CuIn5 (P4/mmm) / DFT (PBEsol) / volume: 22.5 Å³/atom